Q: What does DFT-r2SCAN give for V4Ru5Ga in P4/mmm?
A: The stiffness coefficient c11 is 384 GPa, the stiffness coefficient c12 is 183 GPa, the stiffness coefficient c13 is 186 GPa, the stiffness coefficient c33 is 380 GPa, the stiffness coefficient c44 is 112 GPa and the stiffness coefficient c66 is 120 GPa.

Task: estimate the DFT-r2SCAN result for Sr3Ga3Ge2TaO14 in No. 150 (remark: signs depend on the cell's orientation).
Answer: SHG coefficient d11 -1.05 pm/V

Q: What does r²SCAN with HSE06 band edges give for a Sn-on-In substitution (SnIn) in BaInGaF6 in No. 156 (in the growth that favours it most) (remark: further charges may be stable)?
A: The formation energy with the Fermi level at midgap is 1.11 eV.

Task: estimate the r²SCAN+rVV10 result for Ag substituting for Al in AlN in F-43m (1 in 27).
Answer: M_tot per cell 2 μ_B and highest spin moment of any atom 0.346 μ_B

Task: estimate the B3LYP result for tetragonal AIS (+1.5% shear strain between [100] and [001]) (remark: without LO-TO splitting).
Answer: top zone-centre optical mode 315 cm-1

Q: What does r²SCAN+rVV10 give for a film of D88 Ti5Si3 (10-10) on tetragonal Ba2OTe (001) (remark: this method failed a lab check: work of separation)?
A: The work of separation per unit area is 0.915 J/m².

Task: estimate the DFT-r2SCAN result for ZrTiAs(103) surface in No. 139 (outermost layer a half-occupied layer of Ti, subsurface As).
Answer: Ti surface-atom displacement along the outward normal, referenced to the slab center -0.16 Å

Q: What does DFT-r2SCAN give for Ba3InGaSi2 in No. 44?
A: The stiffness coefficient c44 is 21.2 GPa, the stiffness coefficient c55 is 14.2 GPa and the stiffness coefficient c66 is 31.9 GPa.